At the HSE06 level, Ba1 In2 Sc1 [P4/mmm] shows a conventional cell volume of 117.4 Å³ and a number of atoms in the cell of 4.
According to rev-vdW-DF2, CuInBr4 [C2/m] has a conventional cell volume of 323.9 Å³, a number of atoms in the cell of 12 and a volume per atom of 26.99 Å³.
According to r2SCAN, O1 Pd1 Sc2 Y1 [P4/mmm] has a conventional cell volume of 88.90 Å³, a number of atoms in the cell of 5 and a volume per atom of 17.78 Å³.
According to r2SCAN, Ge4Sn [Imm2] has a conventional cell volume of 502.6 Å³ and a number of formula units Z of 4.
According to PBEsol, As1 In4 N3 [Pmm2] has a conventional cell volume of 144.2 Å³ and a number of atoms in the cell of 8.
According to WC, rhombohedral silver antimony ditelluride has a conventional cell volume (hexagonal axes, Z = 3) of 325.8 Å³.
At the r²SCAN+rVV10 level, I6 Ir1 Li1 Rb2 [P-3m1] shows a conventional cell volume of 370.5 Å³, a number of formula units Z of 1 and a volume per atom of 37.05 Å³.
At the rVV10 level, Ge3 I2 S2 [C2/m] shows a conventional cell volume (Z = 2) of 401.5 Å³.
At the r2SCAN level, Al4 Ge4 La3 [C2/m] shows a conventional cell volume (22 atoms) of 497.4 Å³.
According to MACE-MPA-0 (machine-learned potential), lead(II) titanate [Imma] has a conventional cell volume (Z = 4) of 251.1 Å³ and a volume per atom of 12.55 Å³.
According to PBEsol, dizirconium silicide [I4/mcm] has a conventional cell volume of 226.2 Å³ and a number of atoms in the cell of 12.
According to MACE-MPA-0 (machine-learned potential), LuNi2 Laves phase has a conventional cell volume of 355.3 Å³ and a number of atoms in the cell of 24.
According to BEEF-vdW, As3 Hf1 Y2 [P-3m1] has a conventional cell volume of 137.7 Å³, a number of formula units Z of 1 and a volume per atom of 22.94 Å³.
According to vdW-DF2, pyrochlore neodymium zirconium oxide has a conventional cell volume of 1307 Å³ and a number of formula units Z of 8.
At the HSE06 level, Li2 O2 Pd1 [Immm] shows a conventional cell volume of 102.7 Å³, a number of formula units Z of 2 and a volume per atom of 10.27 Å³.
According to PET-OMat-S (machine-learned potential), As3 Co4 Na4 P1 [Pmm2] has a conventional cell volume of 208.3 Å³ and a number of formula units Z of 1.
According to r²SCAN-L, Ba1 Si3 Zn1 [I-4m2] has a conventional cell volume (Z = 2) of 206.2 Å³.
According to vdW-DF3-opt1, Hf3Fe2Ni [P4/mmm] has a conventional cell volume of 90.16 Å³ and a number of atoms in the cell of 6.
At the r2SCAN level, wurtzite boron monoarsenide shows a conventional cell volume (Z = 2) of 54.69 Å³ and a volume per atom of 13.67 Å³.
According to SevenNet-0 (machine-learned potential), Mo2Rh2Cu [I4mm] has a conventional cell volume (Z = 2) of 145.7 Å³ and a volume per atom of 14.57 Å³.
According to r2SCAN, Al1 La1 Pt1 [Pnma] has a conventional cell volume of 261.2 Å³ and a number of atoms in the cell of 12.
At the MS-B86bl level, Ag4 Ba2 Ge3 In1 [P-4m2] shows a conventional cell volume of 237.7 Å³, a number of formula units Z of 1 and a volume per atom of 23.77 Å³.
At the r2SCAN level, antifluorite dipotassium monoxide [Fm-3m] shows a conventional cell volume of 257.6 Å³, a number of formula units Z of 4 and a volume per atom of 21.47 Å³.
At the PBEsol level, Bi1 O4 Tl1 [Cmmm] (remark: doubtful: the cells may differ in a second way, such as a distortion that only some of them made, so their differences needn't come from the stated change) shows a conventional cell volume (12 atoms) of 172.3 Å³.
At the PBEsol level, Be4 Pb2 S3 Se3 [P3m1] shows a conventional cell volume of 247.6 Å³, a number of formula units Z of 1 and a volume per atom of 20.63 Å³.
At the r²SCAN+U level, dicalcium ferrite [Pnma] shows a conventional cell volume (36 atoms) of 447.8 Å³ and a volume per atom of 12.44 Å³.
According to PBEsol, C2 Ge1 Si6 Sn3 [Cm] has a conventional cell volume of 442.9 Å³, a number of formula units Z of 2 and a volume per atom of 18.46 Å³.
At the r2SCAN level, Ga1 Na3 O4 [P-1] shows a conventional cell volume of 216.8 Å³ and a number of atoms in the cell of 16.
According to optPBE-vdW, Al2 Mo1 Ta2 W3 [Pm] has a conventional cell volume of 130.3 Å³ and a number of formula units Z of 1.
According to r²SCAN+D3(BJ), Ga1 In1 S3 [Cmc2_1] has a conventional cell volume (20 atoms) of 444.5 Å³.
According to r2SCAN, Fe7 Mn1 [Cmmm] (remark: doubtful) has a conventional cell volume of 195.0 Å³ and a number of atoms in the cell of 16.
According to PBEsol, CeIrGe3 [I4mm] has a conventional cell volume (Z = 2) of 190.3 Å³.